Computed values

PBEsol predicts that lanthanum disulfide (No. 12) has a unit cell volume (Z = 4) of 298.2 Å³.
r²SCAN gives Y2S3 (C2/m) a cell volume (Z = 4) of 518.6 Å³.